DFT results

When Mn<sub>6</sub>CaP<sub>4</sub> (P-6m2) is calculated with r2SCAN, the n(Mn 3d) per atom summed over filled states is 5.7, the DOS-weighted average of E − E<sub>F</sub> over occupied Mn 3d states is -2.96 eV, the n(P 3p) per atom summed over filled states is 4.2 and the DOS-weighted average of E − E<sub>F</sub> over occupied P 3p states is -4.25 eV.
When PtTi<sub>2</sub>ZrN (P4/mmm) is calculated with r2SCAN, the n(Zr 4d) per atom summed over filled states is 2.9, the DOS-weighted average of E − E<sub>F</sub> over occupied Zr 4d states is -2.80 eV, the n(Ti 3d) per atom summed over filled states is 2.7, the DOS-weighted average of E − E<sub>F</sub> over occupied Ti 3d states is -2.13 eV, the n(Pt 5d) per atom summed over filled states is 8.9 and the DOS-weighted average of E − E<sub>F</sub> over occupied Pt 5d states is -3.62 eV.
We ran r2SCAN on tetragonal BaO2 (I4/mmm) and found that its n(Ba 5p) per atom summed over filled states is 5.9, its mean energy of the filled barium 5p states measured from the valence band edge is -11.41 eV, its n(O 2p) per atom summed over filled states is 4.7 and its mean energy of the filled oxygen 2p states measured from the valence band edge is -2.97 eV.
We ran r2SCAN on Pt<sub>6</sub>RhZr (P4/mmm) and found that its n(Zr 4d) per atom summed over filled states is 2.9, its DOS-weighted average of E − E<sub>F</sub> over occupied Zr 4d states is -3.76 eV, its n(Rh 4d) per atom summed over filled states is 8.2, its DOS-weighted average of E − E<sub>F</sub> over occupied Rh 4d states is -2.37 eV, its n(Pt 5d) per atom summed over filled states is 8.9 and its DOS-weighted average of E − E<sub>F</sub> over occupied Pt 5d states is -3.55 eV.
When CsCoFe2Cl8 (P-1) is calculated with r²SCAN+U+rVV10, the n(Cl 3p) per atom summed over filled states is 5.6 and the DOS-weighted average of E − E<sub>F</sub> over occupied Cl 3p states is -3.08 eV.
When FeSbP<sub>2</sub>O<sub>8</sub> (P2<sub>1</sub>/m) is calculated with r²SCAN+U+rVV10, the n(P 3p) per atom summed over filled states is 1.0, the mean energy of the filled phosphorus 3p states measured from the valence band edge is -5.61 eV, the n(O 2p) per atom summed over filled states is 5.0 and the mean energy of the filled oxygen 2p states measured from the valence band edge is -3.49 eV.
When Sn<sub>3</sub>In<sub>5</sub>Ba<sub>2</sub> (Ibam) is calculated with r2SCAN, the n(Sn 5s) per atom summed over filled states is 1.4, the DOS-weighted average of E − E<sub>F</sub> over occupied Sn 5s states is -7.53 eV, the n(Sn 5p) per atom summed over filled states is 2.9 and the DOS-weighted average of E − E<sub>F</sub> over occupied Sn 5p states is -2.91 eV.
We ran r2SCAN on Ce<sub>3</sub>TlNa<sub>4</sub>S<sub>8</sub> (R-3m) and found that its n(Tl 6s) per atom summed over filled states is 1.5, its DOS-weighted average of E − E<sub>F</sub> over occupied Tl 6s states is -5.25 eV, its n(Tl 6p) per atom summed over filled states is 1.3 and its n(Ce 5d) per atom summed over filled states is 1.8.
We ran r2SCAN on V<sub>2</sub>PaGaO<sub>8</sub> (Cmmm) and found that its n(Ga 4s) per atom summed over filled states is 0.5, its mean energy of the filled gallium 4s states measured from the valence band edge is -7.55 eV, its n(Ga 4p) per atom summed over filled states is 0.7, its mean energy of the filled gallium 4p states measured from the valence band edge is -5.46 eV, its n(Pa 6d) per atom summed over filled states is 1.5 and its mean energy of the filled protactinium 6d states measured from the valence band edge is -4.94 eV.
When Zn<sub>4</sub>AuPt<sub>2</sub> (Cmmm) is calculated with r2SCAN, the n(Pt 5d) per atom summed over filled states is 9.3, the DOS-weighted average of E − E<sub>F</sub> over occupied Pt 5d states is -3.71 eV, the n(Au 5d) per atom summed over filled states is 9.8, the DOS-weighted average of E − E<sub>F</sub> over occupied Au 5d states is -5.38 eV, the n(Zn 3d) per atom summed over filled states is 10 and the DOS-weighted average of E − E<sub>F</sub> over occupied Zn 3d states is -7.65 eV.
When HfPtAu (I4mm) is calculated with r2SCAN, the n(Hf 5d) per atom summed over filled states is 3.0, the DOS-weighted average of E − E<sub>F</sub> over occupied Hf 5d states is -3.34 eV, the n(Pt 5d) per atom summed over filled states is 9.0, the DOS-weighted average of E − E<sub>F</sub> over occupied Pt 5d states is -3.53 eV, the n(Au 5d) per atom summed over filled states is 9.5 and the DOS-weighted average of E − E<sub>F</sub> over occupied Au 5d states is -5.32 eV.
When MoLaSr<sub>2</sub>O<sub>6</sub> (P2<sub>1</sub>/c) is calculated with r²SCAN+U, the n(La 5d) per atom summed over filled states is 1.3, the mean energy of the filled lanthanum 5d states measured from the valence band edge is -3.75 eV, the n(La 4f) per atom summed over filled states is 0.3, the mean energy of the filled lanthanum 4f states measured from the valence band edge is -2.72 eV, the n(Mo 4d) per atom summed over filled states is 3.5 and the mean energy of the filled molybdenum 4d states measured from the valence band edge is -4.70 eV.
When VMg<sub>2</sub>SbO<sub>6</sub> (R3) is calculated with r2SCAN, the n(O 2p) per atom summed over filled states is 5.2 and the mean energy of the filled oxygen 2p states measured from the valence band edge is -4.48 eV.
We ran r2SCAN on BiTi<sub>6</sub>Hf (Amm2) and found that its n(Bi 6p) per atom summed over filled states is 3.8 and its DOS-weighted average of E − E<sub>F</sub> over occupied Bi 6p states is -3.81 eV.
We ran r2SCAN on elpasolite Rb2NaYF6 (Fm-3m) and found that its n(Rb 4p) per atom summed over filled states is 6.0, its mean energy of the filled rubidium 4p states measured from the valence band edge is -6.92 eV, its n(Y 4d) per atom summed over filled states is 1.1, its mean energy of the filled yttrium 4d states measured from the valence band edge is -1.31 eV, its n(F 2p) per atom summed over filled states is 5.7 and its mean energy of the filled fluorine 2p states measured from the valence band edge is -0.68 eV.
We ran r2SCAN on Y4CuGe8 (Pmm2) and found that its n(Ge 4p) per atom summed over filled states is 2.8 and its DOS-weighted average of E − E<sub>F</sub> over occupied Ge 4p states is -2.86 eV.
We ran r²SCAN+rVV10 on SnLa<sub>4</sub>Te<sub>2</sub>S (Imma) and found that its n(S 3p) per atom summed over filled states is 4.6 and its DOS-weighted average of E − E<sub>F</sub> over occupied S 3p states is -4.43 eV.
When NaEuPt2P2 (P63/mmc) is calculated with r2SCAN, the n(Eu 5d) per atom summed over filled states is 1.8, the n(Eu 4f) per atom summed over filled states is 6.7, the DOS-weighted average of E − E<sub>F</sub> over occupied Eu 4f states is -0.36 eV, the n(Pt 5d) per atom summed over filled states is 9.0, the DOS-weighted average of E − E<sub>F</sub> over occupied Pt 5d states is -3.63 eV and the n(P 3p) per atom summed over filled states is 3.7.
We ran r2SCAN on In<sub>2</sub>HgMg<sub>3</sub>Gd<sub>3</sub> (P-62m) and found that its n(In 5s) per atom summed over filled states is 1.3, its DOS-weighted average of E − E<sub>F</sub> over occupied In 5s states is -5.54 eV, its n(In 5p) per atom summed over filled states is 2.9 and its DOS-weighted average of E − E<sub>F</sub> over occupied In 5p states is -1.49 eV.
When ZnSmPO (R-3m) is calculated with r2SCAN, the n(Sm 5d) per atom summed over filled states is 1.5, the mean energy of the filled samarium 5d states measured from the valence band edge is -4.41 eV, the n(Zn 3d) per atom summed over filled states is 10, the mean energy of the filled zinc 3d states measured from the valence band edge is -7.35 eV, the n(P 3p) per atom summed over filled states is 4.6 and the mean energy of the filled phosphorus 3p states measured from the valence band edge is -2.87 eV.
We ran r2SCAN on AlAu<sub>2</sub>La<sub>2</sub> (C2/m) and found that its n(Al 3p) per atom summed over filled states is 2.3 and its DOS-weighted average of E − E<sub>F</sub> over occupied Al 3p states is -2.55 eV.
When C13H10N2O4 (Pc) is calculated with r²SCAN+rVV10, the n(N 2p) per atom summed over filled states is 2.7 and the mean energy of the filled nitrogen 2p states measured from the valence band edge is -7.08 eV.
When LuLaCs<sub>2</sub>S<sub>4</sub> (P-3m1) is calculated with r²SCAN+rVV10, the n(Lu 4f) per atom summed over filled states is 14, the mean energy of the filled lutetium 4f states measured from the valence band edge is -3.66 eV, the n(S 3p) per atom summed over filled states is 4.9 and the mean energy of the filled sulfur 3p states measured from the valence band edge is -1.23 eV.
When Ba<sub>2</sub>NaCsI<sub>6</sub> (R3) is calculated with r²SCAN+rVV10, the n(Cs 5p) per atom summed over filled states is 6.0, the mean energy of the filled cesium 5p states measured from the valence band edge is -6.94 eV, the n(Ba 5p) per atom summed over filled states is 6.0, the mean energy of the filled barium 5p states measured from the valence band edge is -11.94 eV, the n(I 5p) per atom summed over filled states is 5.8 and the mean energy of the filled iodine 5p states measured from the valence band edge is -0.71 eV.
We ran r²SCAN+rVV10 on N<sub>2</sub>H<sub>8</sub>PdCl<sub>6</sub> (P2<sub>1</sub>/c) and found that its n(N 2p) per atom summed over filled states is 4.2, its mean energy of the filled nitrogen 2p states measured from the valence band edge is -7.28 eV, its n(H 1s) per atom summed over filled states is 0.5, its mean energy of the filled hydrogen 1s states measured from the valence band edge is -7.28 eV, its n(Pd 4d) per atom summed over filled states is 8.2 and its mean energy of the filled palladium 4d states measured from the valence band edge is -3.46 eV.
We ran r2SCAN on AlB12C2 (Cm) and found that its n(Al 3p) per atom summed over filled states is 1.2, its n(B 2p) per atom summed over filled states is 2.4, its n(C 2p) per atom summed over filled states is 3.4 and its mean energy of the filled carbon 2p states measured from the valence band edge is -4.30 eV.
When Al<sub>2</sub>AgY<sub>6</sub> (Immm) is calculated with r2SCAN, the n(Y 4d) per atom summed over filled states is 2.0, the DOS-weighted average of E − E<sub>F</sub> over occupied Y 4d states is -1.13 eV, the n(Ag 4d) per atom summed over filled states is 9.7, the DOS-weighted average of E − E<sub>F</sub> over occupied Ag 4d states is -4.86 eV, the n(Al 3p) per atom summed over filled states is 2.6 and the DOS-weighted average of E − E<sub>F</sub> over occupied Al 3p states is -1.61 eV.
We ran r2SCAN on In<sub>3</sub>ZrHf<sub>2</sub> (Cmmm) and found that its n(Hf 5d) per atom summed over filled states is 3.1, its DOS-weighted average of E − E<sub>F</sub> over occupied Hf 5d states is -1.76 eV, its n(Zr 4d) per atom summed over filled states is 3.2, its DOS-weighted average of E − E<sub>F</sub> over occupied Zr 4d states is -1.64 eV, its n(In 5s) per atom summed over filled states is 1.0 and its DOS-weighted average of E − E<sub>F</sub> over occupied In 5s states is -6.31 eV.
We ran r²SCAN+rVV10 on SnKCl<sub>3</sub> (Pnma) and found that its n(K 3p) per atom summed over filled states is 6.0, its mean energy of the filled potassium 3p states measured from the valence band edge is -12.32 eV, its n(Sn 5s) per atom summed over filled states is 1.9, its mean energy of the filled tin 5s states measured from the valence band edge is -4.34 eV, its n(Sn 5p) per atom summed over filled states is 1.5 and its n(Cl 3p) per atom summed over filled states is 5.5.
We ran r2SCAN on Mo<sub>3</sub>K<sub>2</sub>As<sub>4</sub>O<sub>20</sub> (C2/c) and found that its n(K 3p) per atom summed over filled states is 6.0, its mean energy of the filled potassium 3p states measured from the valence band edge is -10.47 eV, its n(Mo 4d) per atom summed over filled states is 3.4, its mean energy of the filled molybdenum 4d states measured from the valence band edge is -3.64 eV, its n(As 4s) per atom summed over filled states is 0.5 and its mean energy of the filled arsenic 4s states measured from the valence band edge is -8.80 eV.
We ran r2SCAN on Ir<sub>2</sub>Bi<sub>4</sub>O<sub>11</sub> (P-1) and found that its n(O 2p) per atom summed over filled states is 4.9 and its mean energy of the filled oxygen 2p states measured from the valence band edge is -4.15 eV.
We ran r2SCAN on Sc<sub>4</sub>GeC<sub>2</sub>S (P-6m2) and found that its n(Sc 3d) per atom summed over filled states is 1.7, its DOS-weighted average of E − E<sub>F</sub> over occupied Sc 3d states is -2.49 eV, its n(Ge 4s) per atom summed over filled states is 1.6, its DOS-weighted average of E − E<sub>F</sub> over occupied Ge 4s states is -7.88 eV, its n(Ge 4p) per atom summed over filled states is 2.9 and its DOS-weighted average of E − E<sub>F</sub> over occupied Ge 4p states is -1.87 eV.